First-principles data

According to r2SCAN, orthorhombic Ga$_{2}$SiO$_{4}$F$_{2}$ (Pnma, #62) has a ΔE$_{f}$ of -2.65 eV per atom.

According to r2SCAN, tetragonal YbOs$_{2}$Si$_{2}$ (I4/mmm, #139) has a number of electrons in occupied 5d states per Yb atom of 1.9, a centroid of the occupied Yb 5d PDOS (E$_{F}$ = 0) of -4.15 eV, a number of electrons in occupied 4f states per Yb atom of 13.6, a centroid of the occupied Yb 4f PDOS (E$_{F}$ = 0) of -0.65 eV, a number of electrons in occupied 5d states per Os atom of 7.2 and a centroid of the occupied Os 5d PDOS (E$_{F}$ = 0) of -2.71 eV.

According to r²SCAN+rVV10, Rb3NaU3S8 (R-3m) has a local magnetic moment on U of 1.92 Bohr magnetons.

According to r²SCAN+rVV10, tetragonal CaPtBi$_{2}$ (P4/nmm, #129) has an avg. Bader charge (Ca) of 1.39 e, an avg. Bader charge (Pt) of -1.00 e and an avg. Bader charge (Bi) of -0.19 e.

At the HSE06 level, orthorhombic Sr$_{2}$YAlCr$_{2}$O$_{7}$ (Ima2, #46) shows a maximum absolute site-projected moment within Cr spheres of 2.80 Bohr magnetons.

According to rVV10, hexagonal W$_{3}$MoSe$_{8}$ (P$\bar{6}$m2, #187) (using the W$_{3}$MoS$_{8}$ cell parameters) (remark: without LO-TO splitting) has an ω$_{max}$(Γ) of 351 1/cm.

At the HSE06 level, monoclinic Ba$_{2}$Fe$_{2}$As$_{2}$N (C2/m, #12) shows a calculated smallest direct band-gap energy E$_{g}$,dir of 1.43 eV.

At the r2SCAN level, monoclinic NbVB$_{8}$ (C2/m, #12) shows a lattice parameter a of 5.816 Å, a unit-cell edge length b of 5.736 Å, a lattice parameter c of 5.810 Å, a mass density of 4.498 g/cc, a ⟨d$_{NN}$⟩ of 1.882 Å and an angle between the a and c axes of the conventional cell of 118.7 °.

According to HSE06 + SOC, conduction electrons in trigonal MgZnSnF$_{6}$ (P312, #149) has a Seebeck coefficient (1e+18 cm⁻³ doping, 300 K) of -434 μV K⁻¹, a Seebeck coefficient (1e+19 cm⁻³ doping, 300 K) of -240 μV K⁻¹, a Seebeck coefficient (1e+20 cm⁻³ doping, 300 K) of -84 μV K⁻¹ and a Seebeck coefficient (1e+21 cm⁻³ doping, 300 K) of -53 μV K⁻¹.

According to r²SCAN with HSE06 band edges, a substitutional Si impurity at the Ga site in tetragonal Sr$_{2}$GaNbO$_{6}$ (I4/m, #87) (remark: further charges may be stable) has a (+/0) donor level above the valence band of 4.21 eV and a (+/0) donor level below the conduction band of 0.75 eV.

At the r2SCAN level, okayamalite (Ca$_{2}$SiB$_{2}$O$_{7}$) (absolute temperature 600 K) shows a lattice thermal conductivity along the a axis within a single 100 nm grain of 4.7 W/(m K), an intragrain lattice thermal conductivity along b for a grain size of 100 nm of 4.7 W/(m K) and a grain-interior phonon thermal conductivity parallel to c at 100 nm grain size of 3.3 W/(m K).

According to r2SCAN, Cu2ZnSiTe2S2 (Fmm2) has a single-crystal elastic constant C44 of 38.6 GPa, a single-crystal elastic constant C55 of 41.5 GPa and a single-crystal elastic constant C66 of 18.6 GPa.